With DFT (LDA), we obtain for rhombohedral Hf2NiAl3 (R-3m) a cell volume V (hexagonal axes, 18 atoms) of 279.1 Å³ and a volume per atom of 15.51 Å³.
With TM, we obtain for triclinic CuAgAl2Se2Te2 (P1) a unit cell volume (8 atoms) of 202.3 Å³.
With PET-OMAD-S (machine-learned potential), we obtain for Mg2Al3InTe8 (Pm) a volume of the conventional unit cell (14 atoms) of 451.8 Å³.
With PET-MAD-S 1.6 (machine-learned potential), we obtain for orthorhombic Na6SiTe (Pmmm) a unit cell volume of 296.8 Å³, a number of formula units Z of 1 and a volume per atom of 37.10 Å³.